Simulation summary

GdCu4In (No. 216)
functional: r2SCAN meta-GGA
average volume of gadolinium atoms by Bader partitioning: 16.3 Å^3
average volume of copper atoms by Bader partitioning: 14.2 Å^3
average volume of indium atoms by Bader partitioning: 20.4 Å^3